Compound & Space group & Case & Theory & Remark & Result \\
\hline
Ni4Au2Sn7 & C2/m & (100) surface, 13.2 Å film & vdW-DF2 & - & N(E) within ~0.2 eV of E_F 0.473 states/eV per atom \\
B4N3Sb & Amm2, #38 & constrained to the B4N3As lattice & WC & - & N(E) within ~0.2 eV of E_F 0.090 states/eV per atom \\
Hg-Sn-Bi compound HgSnBi2 & Fm-3m, #225 & at p = 3 GPa & revTPSS & doubtful & N(E) within ~0.2 eV of E_F 0.637 states/eV per atom; avg. Fermi velocity v_F 8.529 10⁵ m/s \\
CrMn2Pt & Fm-3m & - & r²SCAN & doubtful & N(E) within ~0.2 eV of E_F 1.025 states/eV per atom; avg. Fermi velocity v_F 1.911 10⁵ m/s; near-E_F spin polarization 46.69 %; elastic modulus C11 160.3 GPa; elastic modulus C12 124.7 GPa; elastic modulus C44 94.84 GPa \\
Zr-Pt-Ga compound ZrPtGa2 & Pnma, #62 & (001) surface, slab thickness = 19.7 Å & vdW-DF3-opt2 & - & N(E) within ~0.2 eV of E_F 0.405 states/eV per atom \\
Mo2CuRh & Pmm2 & - & HSE & - & N(E) within ~0.2 eV of E_F 0.525 states/eV per atom; avg. Fermi velocity v_F 5.311 10⁵ m/s \\
barium lanthanum oxide Ba3LaO4 & C2/m, #12 & -4.5% biaxial strain parallel to (001) & DFT-LDA & - & N(E) within ~0.2 eV of E_F 0.226 states/eV per atom \\
Fe-Pt-Pd-Ag compound Fe6PtPdAg2 & P4mm, #99 & - & r²SCAN & - & N(E) within ~0.2 eV of E_F 0.660 states/eV per atom; near-E_F spin polarization -60.70 %; max. atomic spin moment m_s 3.228 μB \\
Zr2Ag3 & P4/nmm & -1% biaxial strain in the (100) plane & GGA-PBEsol & - & N(E) within ~0.2 eV of E_F 0.620 states/eV per atom; E_strained − E_unstrained 0.874 meV/atom; average of the two in-plane principal stresses (tension taken as positive) -0.763 GPa \\
Nb-Mn compound Nb8Mn & I4/mmm, #139 & - & r²SCAN & - & N(E) within ~0.2 eV of E_F 1.138 states/eV per atom \\
vanadium nickel selenide VNi3Se4 & P-42m, #111 & under biaxial strain of +2% in the (001) plane, other dimensions fixed & MS0 & - & N(E) within ~0.2 eV of E_F 1.010 states/eV per atom \\
Y-Co compound Y3Co2 & - & thin film exposing the (0001) face, around 12 angstroms thick, outermost yttrium swapped out for erbium & GGA-PBEsol & - & N(E) within ~0.2 eV of E_F 2.001 states/eV per atom; near-E_F spin polarization -67.72 %; max. atomic spin moment m_s 2.484 μB \\